{"formula": "In(101)–TeO2(101) interface", "xc": "r2SCAN+rVV10 with HSE06 band edges", "electron barrier [eV]": 1.37}
{"formula": "VCa5O6", "sg": "C2/m, monoclinic", "case": "+2% [010] uniaxial strain, lateral dimensions fixed", "xc": "HSE06", "remark": "not the ground state", "lowest optical phonon at the zone centre (negative if imaginary) [cm⁻¹]": 177.2}
{"formula": "Mn4BC", "sg": "I422", "xc": "MS-B86bl", "volume [Å³ per atom]": 8}
{"formula": "SnBaO3", "sg": "R-3, rhombohedral", "case": "at 10 GPa", "experiment": "SnBaO3 (perovskite, Pm-3m) at ambient pressure: band gap 3.1 eV", "xc": "DD-RSH-CAM", "theoretical band gap [eV]": 6.1}
{"formula": "LiCaSn", "sg": "P-6m2", "xc": "r²SCAN", "resistivity rise at 300 K [% per K]": 0.36, "resistivity at 77 K [μΩ cm]": 9.7, "resistivity of 8nm wire along best of three axes at 300 K [μΩ cm]": 86, "current weighted mean free path at 300 K [nm]": 7.6, "Drude lifetime at 300 K [fs]": 14, "electronic thermal conductivity by Wiedemann Franz at 300 K [W/(m K)]": 14}
{"formula": "InGa2AlAs4", "sg": "Amm2", "xc": "PET-OMat-S (machine-learned potential)", "energy of formation [eV per atom]": -0.3}
{"formula": "MnTl2Br5", "sg": "Cm, monoclinic", "xc": "HSE06", "sizes of the largest moments within atomic spheres (Mn) [μB]": 3.94}
{"formula": "Bi4Tl7Rb3", "sg": "C2/m, monoclinic", "xc": "r2SCAN+rVV10, with independent particles", "film's extinction coefficient k at 248 nm": 2.06, "film's refractive index n at 248 nm": 0.95}
{"formula": "Cd3STe2", "sg": "Imm2, orthorhombic", "xc": "r2SCAN+rVV10", "mean electron mass [electron masses]": 0.10}
{"formula": "Cd2Ge2As3P", "sg": "C2", "xc": "r²SCAN", "electronic permittivity by r2SCAN": 13.23}
{"formula": "BiSr2SbO6", "sg": "C2/m, monoclinic", "case": "holes", "xc": "HSE06 + SOC", "Seebeck coefficient at 300 K (doping 1e+18 per cm³) [μV/K]": 601, "Seebeck coefficient at 300 K (doping 1e+19 per cm³) [μV/K]": 403, "Seebeck coefficient at 300 K (doping 1e+20 per cm³) [μV/K]": 213, "Seebeck coefficient at 300 K (doping 1e+21 per cm³) [μV/K]": 58}
{"formula": "zircon-type SmAsO4", "case": "electrons", "xc": "r2SCAN + SOC", "Seebeck coefficient at 600 K (doping 1e+18 per cm³) [μV/K]": -487, "Seebeck coefficient at 600 K (doping 1e+19 per cm³) [μV/K]": -292, "Seebeck coefficient at 600 K (doping 1e+20 per cm³) [μV/K]": -120}
{"formula": "CdAlSbTe", "sg": "R3m", "case": "Te vacancy", "xc": "DD-RSH-CAM", "remark": "further charges may be stable", "transition level above valence band (+2/0) [eV]": 0.60, "transition level below conduction band (+2/0) [eV]": 1.37, "transition level above valence band (0/-2) [eV]": 1.62, "transition level below conduction band (0/-2) [eV]": 0.35}
{"formula": "CdCu2Rb2Cl6", "sg": "C2/m, monoclinic", "xc": "r2SCAN+rVV10", "nearest neighbours (Cu–Cl) [Å]": 2.22, "nearest neighbours (Cd–Cl) [Å]": 2.61, "nearest neighbours (Rb–Cl) [Å]": 3.29}
{"formula": "BaHgCd2ZnTe5", "sg": "P212121", "xc": "r2SCAN+rVV10", "density [g/cm³]": 6.23, "cohesive energy [eV/atom]": 2.71}
{"formula": "WTa3B4", "sg": "Amm2, orthorhombic", "xc": "r²SCAN", "states at the Fermi level [per eV per atom]": 0.27}
{"formula": "Cu2Sr4O7", "sg": "P21/c, monoclinic", "xc": "r²SCAN", "mean Bader charge (Sr) [e]": 1.58, "mean Bader charge (Cu) [e]": 1.21, "mean Bader charge (O) [e]": -1.25}
{"formula": "La2O3", "sg": "R-3c", "experiment": "La2O3 (P-3m1): refractive index 1.89 (at 2000 nm)", "xc": "HSE06+BSE", "refractive index at 589 nm with excitons": 2.134}
{"formula": "cubic YSe(100)/fcc Au(100), lattice match 2", "xc": "r2SCAN+rVV10", "work of separation [J/m²]": 1.95, "shortest distance across [Å]": 2.78, "contact potential [eV]": -2.51}
{"formula": "AlGa2Sc3", "sg": "P4/mmm, tetragonal", "xc": "r²SCAN", "unscreened plasma energy of free electrons [eV]": 3.60, "least unscreened plasma energy over polarisations [eV]": 3.31, "lowest plasmon [eV]": 14.43, "plasmonic quality −ε1/ε2 at 633 nm": 0.06, "sunlight absorbed by an opaque piece [%]": 42, "daylight through a 10 nm film [%]": 18}
{"formula": "MgZn2-type Tc2Ho", "xc": "r²SCAN", "nearest neighbours (Tc–Tc) [Å]": 2.59, "nearest neighbours (Ho–Tc) [Å]": 3.12}
{"formula": "CdLiCsS2", "sg": "P3m1, trigonal", "xc": "LDA", "hole mass (harmonic mean over directions) [m_e]": 0.615}
{"formula": "PaLi2O3", "sg": "Cmmm, orthorhombic", "xc": "r²SCAN", "mean electron mass [electron masses]": 0.64}
{"formula": "ordered Rb0.5K1.5Te", "sg": "P-4m2, tetragonal", "xc": "r2SCAN+rVV10", "nearest neighbours (K–Te) [Å]": 3.53, "nearest neighbours (Rb–Te) [Å]": 3.59}